DFT results

The (010) surface of In₂Au₂Sn [P2₁/m] (4.7 Å film) was studied in r2SCAN, where its electronic DOS in a window of about ±0.2 eV centered on the Fermi energy equals 0.638 states/eV per atom.

A (110) film of MnRhTe (about 11 Å thick (on the ordered crystal's own axes), with Cd for the outermost Mn) was studied in vdW-DF2, where its electronic DOS in a window of about ±0.2 eV centered on the Fermi energy equals 0.527 states/eV per atom, its degree of spin polarisation around EF equals 58.69 % and its max. atomic spin moment ms equals 3.537 Bohr magnetons.

The (001) surface of CuIn₄ [P4/nbm] (17.3 Å film) was studied in SG4, where its electronic DOS in a window of about ±0.2 eV centered on the Fermi energy equals 0.467 states/eV per atom.

Within r2SCAN, MoCuAl2 [P4/mmm] is found to have an electronic DOS in a window of about ±0.2 eV centered on the Fermi energy of 0.654 states/eV per atom and a mean magnitude of the group velocity on the Fermi surface of 3.220 10⁵ m/s.

BaSrCu2P2 [P-3m1] was studied in LDA, where its electronic DOS in a window of about ±0.2 eV centered on the Fermi energy equals 0.191 states/eV per atom.

Within HSE06, BaNiPb₂ [Cmcm] (-1% uniaxial strain along [100]) is found to have an electronic DOS in a window of about ±0.2 eV centered on the Fermi energy of 0.508 states/eV per atom, an E_strained − E_unstrained of 0.433 meV atom⁻¹ and a uniaxial stress (+ tensile, − compressive) of -0.564 GPa.

Within TPSS, Ag7Ga2 [P-3m1] is found to have an electronic DOS in a window of about ±0.2 eV centered on the Fermi energy of 0.275 states/eV per atom.

La₂Au₃Si [Pmm2] was studied in LAK, where its electronic DOS in a window of about ±0.2 eV centered on the Fermi energy equals 0.566 states/eV per atom.

Within PBEsol, MgCo₂AsP [I4mm] is found to have an electronic DOS in a window of about ±0.2 eV centered on the Fermi energy of 0.629 states/eV per atom.

cubic perovskite BaNbO3 [Pm-3m] (at 5 GPa) was studied in r2SCAN, where its electronic DOS in a window of about ±0.2 eV centered on the Fermi energy equals 0.240 states/eV per atom, its G_VRH equals 104.1 GPa, its Young's modulus (Voigt–Reuss–Hill average) equals 267.5 GPa, its elastic stiffness c11 equals 382.6 GPa, its elastic stiffness c12 equals 119.7 GPa and its elastic stiffness c44 equals 88.97 GPa.

Within LDA, Pd2Al3 [P63/mmc] (at 6 GPa) is found to have an electronic DOS in a window of about ±0.2 eV centered on the Fermi energy of 0.391 states/eV per atom.

The (010) surface of La₆SbBi₅ [C2/m] (13.9 Å film) was studied in r2SCAN, where its electronic DOS in a window of about ±0.2 eV centered on the Fermi energy equals 0.188 states/eV per atom.

Within r2SCAN, PtCd₃ [Pmmm] is found to have an electronic DOS in a window of about ±0.2 eV centered on the Fermi energy of 0.286 states/eV per atom, a mean magnitude of the group velocity on the Fermi surface of 10.87 10⁵ m/s, a free-carrier plasma energy averaged over all directions of 7.612 eV and a ρ × λ (directional average) of 10.68 10⁻¹⁶ Ω m².

HfV2P [Cmcm] was studied in HISS, where its electronic DOS in a window of about ±0.2 eV centered on the Fermi energy equals 0.329 states/eV per atom.

Within PBEsol+U, Ca₂CuO₃ (dicalcium cuprate) [Immm] is found to have an electronic DOS in a window of about ±0.2 eV centered on the Fermi energy of 0.115 states/eV per atom.

TiMoGe2 [Imm2] was studied in BEEF-vdW, where its electronic DOS in a window of about ±0.2 eV centered on the Fermi energy equals 0.743 states/eV per atom and its mean magnitude of the group velocity on the Fermi surface equals 3.691 10⁵ m/s.